According to HSE06 + spin-orbit coupling, p-type carriers in Sb<sub>2</sub>Se<sub>3</sub> (P2<sub>1</sub>/m, No. 11) has a highest power factor over relaxation time (with a coefficient of at least 100 microvolt per K, 300 K) of 4.4 ×10¹⁰ W/(m K² s) and a highest power factor over relaxation time (with a coefficient of at least 100 microvolt per K, 600 K) of 9.4 ×10¹⁰ W/(m K² s).
According to r2SCAN, the scandium hafnium nickel antimonide ScHfNi<sub>2</sub>Sb<sub>2</sub> (I-42d, No. 122) has a states at the Fermi level of 0.38 per eV per atom.